DFT results

| compound | space group | functional | remark | result |
|---|---|---|---|---|
| Tl4CdI6 | P4/mnc | SCAN | - | unit cell volume 836.0 Å³; number of formula units Z 2 |
| Nb4CaBaO8 | Pma2 | DFT-r2SCAN | - | unit cell volume 752.1 Å³; number of formula units Z 4; volume per atom 13.43 Å³ |
| In6NPAs4 | Pm | GFN1-xTB (tight binding) | - | unit cell volume 303.2 Å³; number of atoms in the cell 12 |
| Ga2FeY | Cmmm | DFT-r2SCAN | - | unit cell volume 299.0 Å³; number of formula units Z 4 |
| Ti2Co2Al | Immm | DFT (LDA) | - | unit cell volume 130.1 Å³; number of formula units Z 2 |
| Ca4AsSbO | I4mm | r²SCAN+D3(BJ) | - | unit cell volume 333.5 Å³; number of atoms in the cell 14 |
| In2BaO4 | P21/c | HSEsol | - | unit cell volume 802.5 Å³; number of atoms in the cell 56 |
| TaScCa2O6 | P4/mmm | DFT-r2SCAN | - | unit cell volume (Z = 1) 128.6 Å³ |
| rutile-type cobalt(II) fluoride | - | DFT (LDA) | - | unit cell volume 63.54 Å³; number of atoms in the cell 6 |
| Bi2CdNa2Rb2 | R-3m | DFT-PBE | - | unit cell volume (hexagonal axes) 932.4 Å³; number of formula units Z 3 |
| Rh4GeTe7 | R3 | optB86b-vdW | - | unit cell volume (hexagonal axes, 36 atoms) 794.5 Å³ |
| Nb5Pd | Cmmm | SevenNet-0 (machine-learned potential) | - | unit cell volume (Z = 2) 213.6 Å³ |
| Mo5NbN3 | P3m1 | DFT-PBEsol | - | unit cell volume (Z = 1) 107.9 Å³ |
| NaKCs2OAt2 | Immm | HSE12s+SOC | - | unit cell volume (Z = 2) 564.0 Å³ |
| TiCoAl2 | Cmmm | DFT-r2SCAN | - | unit cell volume 108.8 Å³; number of formula units Z 2; volume per atom 13.60 Å³ |
| rutile-type nickel fluoride | - | MS2 | - | unit cell volume (6 atoms) 66.54 Å³ |
| Nb4TiC4 | I4/m | DFT-r2SCAN | - | unit cell volume 220.9 Å³; number of formula units Z 2; volume per atom 12.27 Å³ |
| Ta8Lu7HoO32 | C2 | r²SCANh | - | unit cell volume (Z = 2) 1139 Å³ |
| Al3Zn2Nb | P4/mmm | DFT-PBEsol | - | unit cell volume 94.22 Å³; number of formula units Z 1 |
| Mn4SiB4 | Immm | DFT-r2SCAN | - | unit cell volume 155.9 Å³; number of formula units Z 2 |
| NbRbCl6 | C2/c | DFT-PBE | - | unit cell volume 1133 Å³; number of atoms in the cell 32 |
| lead selenide | P63/m | DFT-PBE | - | unit cell volume 440.8 Å³; number of formula units Z 6 |
| RbO3Br | R3m | MACE-MPA-0 (machine-learned potential) | doubtful: it relaxed to a cell whose proportions differ from the given one's by over 8% | unit cell volume (hexagonal axes, Z = 3) 307.1 Å³ |
| MnTl2SiSe4 | I-42m | PET-OMat-S (machine-learned potential) | not the ground state | unit cell volume 439.5 Å³; number of formula units Z 2 |
| Ba2O2Te | C2/m | DFT-r2SCAN | - | unit cell volume 262.2 Å³; number of formula units Z 2 |
| Al4Ir5Mo | P4/mmm | DFT-r2SCAN | - | unit cell volume 136.7 Å³; number of atoms in the cell 10 |
| AlGaInBP4 | I-4 | GFN1-xTB (tight binding) | - | unit cell volume (16 atoms) 320.3 Å³; volume per atom 20.02 Å³ |
| Tl2Rb2CsBr5 | Immm | r²SCAN+rVV10 | - | unit cell volume 795.8 Å³; number of formula units Z 2 |
| Al5N3PAs | C222 | DFT-r2SCAN | - | unit cell volume 561.4 Å³; number of formula units Z 4 |
| AlPd6Mn | P4/mmm | DFT-r2SCAN | - | unit cell volume (8 atoms) 117.3 Å³; volume per atom 14.66 Å³ |
| AlB3P4 | Imm2 | DFT (LDA) | - | unit cell volume (Z = 2) 270.4 Å³ |
| Nb3As7 | Im-3m | DFT-r2SCAN | - | unit cell volume 755.2 Å³; number of atoms in the cell 40 |